Computed values

Q: What does HSE06+D3 give for hafnium tetrachloride (No. 121) (at the lattice parameters of TiCl4)?
A: The minimum optical phonon frequency ω_min at the Γ point (imaginary modes negative) is 59.15 1/cm.

Q: What does PBEsol give for CoNi6Sb (No. 123)?
A: The minimum optical phonon frequency ω_min at the Γ point (imaginary modes negative) is 117.9 1/cm.

Task: estimate the r2SCAN result for CdO4Zn3 (No. 115).
Answer: minimum optical phonon frequency ω_min at the Γ point (imaginary modes negative) 64.32 1/cm, κl,avg (300 K) 15.62 W m-1 K-1, phonon thermal conductivity perpendicular to the c-axis at 300 K 19.12 W m-1 K-1 and mean κ_lat of the monoisotopic crystal at T = 300 K 16.62 W m-1 K-1

Q: What does r2SCAN give for AlC2Hf (No. 123)?
A: The minimum optical phonon frequency ω_min at the Γ point (imaginary modes negative) is 191.7 1/cm.

Task: estimate the HSE06 result for HfTaV4 (No. 216).
Answer: minimum optical phonon frequency ω_min at the Γ point (imaginary modes negative) -100.2 1/cm

Task: estimate the MACE-MPA-0 (machine-learned potential) result for Ba2Au4ZnGaIn2 (C222).
Answer: minimum optical phonon frequency ω_min at the Γ point (imaginary modes negative) 25.17 1/cm

Q: What does HSE06 give for C2SiTi2W (No. 194)?
A: The minimum optical phonon frequency ω_min at the Γ point (imaginary modes negative) is 67.14 1/cm.

Task: estimate the MACE-MPA-0 (machine-learned potential) result for AgH6InRu (No. 149) (at the lattice parameters of KInRuH6) (remark: doubtful: a control may not isolate what it is meant to, or may not be quite as described).
Answer: minimum optical phonon frequency ω_min at the Γ point (imaginary modes negative) -59.77 1/cm

Task: estimate the PBEsol result for GaInIr2 (No. 123).
Answer: minimum optical phonon frequency ω_min at the Γ point (imaginary modes negative) 66.94 1/cm

Q: What does rev-vdW-DF2 give for τ-manganese aluminum ((110) plane strained biaxially by -2.4%)?
A: The minimum optical phonon frequency ω_min at the Γ point (imaginary modes negative) is 280.3 1/cm.

Task: estimate the MACE-MPA-0 (machine-learned potential) result for SSn4Sr2Te5 (No. 12).
Answer: minimum optical phonon frequency ω_min at the Γ point (imaginary modes negative) -63.53 1/cm

Q: What does PET-OMat-S (machine-learned potential) give for YIr (P63/mmc)?
A: The minimum optical phonon frequency ω_min at the Γ point (imaginary modes negative) is 70.27 1/cm.

Q: What does r2SCAN give for CuGe2MnSc (No. 119)?
A: The minimum optical phonon frequency ω_min at the Γ point (imaginary modes negative) is 98.75 1/cm.

Task: estimate the HSE06 result for Ag7Sn (Fm-3m) (+1.5% biaxial strain in the (111) plane).
Answer: minimum optical phonon frequency ω_min at the Γ point (imaginary modes negative) 57.73 1/cm

Task: estimate the r²SCAN+D3(BJ)-ATM result for lutetium stannate (No. 12).
Answer: minimum optical phonon frequency ω_min at the Γ point (imaginary modes negative) 55.96 1/cm, direction-averaged optical dielectric constant 3.481 and n∞ (orientational average) 1.866

Q: What does PBEsol give for BaNb2O6 (C2/m) (-1.6% uniaxial strain along [001])?
A: The minimum optical phonon frequency ω_min at the Γ point (imaginary modes negative) is 81.08 1/cm.